First-principles data

SrSiH in R-3m by r2SCAN -> interband part of Im ε(ω) at a photon energy of 3 eV 6.6, interband part of Im ε(ω) at a photon energy of 5 eV 5.9
MnCoPt2 in P4/mmm by r2SCAN -> shear modulus μ 89.9 GPa, elastic modulus (E) 233 GPa, Poisson's ratio (μ) 0.30, calculated density 14.9 g/cm³, B 191 GPa, universal anisotropy 0.74
Ti8MnGe2 in Immm by r2SCAN -> number of electrons in occupied 4p states per Ge atom 3.4, centre of gravity of the occupied Ge 4p states with respect to the Fermi energy -3.42 eV
Ag₂GeHgS₂Te₂ in #42 by HSE06 -> theoretical band-gap energy 0.40 eV
S₆SnV₃ in #193 by r2SCAN -> B/G ratio 1.33, compressional wave velocity 5.22 km s⁻¹, vt 3.20 km s⁻¹, average speed of sound 3.53 km s⁻¹, T_Debye 389 K, minimum lattice thermal conductivity 0.89 W/(m K)
CoPtZn₂ in #225, (110) slab, 10.4 Å thick layer by HSE03 (remark: doubtful: it includes the strain energy of another functional's geometry) -> γ_surf -0.40 J m-2
As₂Ni₇V in #139 by r2SCAN -> volume 12.3 Å³/atom
AuBa₂Pt₃Si₄ in #115 by r2SCAN -> spectral reflectance R(λ) at 450 nm 43 %, spectral reflectance R(λ) at 550 nm 60 %, spectral reflectance R(λ) at 633 nm 59 %, spectral reflectance R(λ) at 650 nm 59 %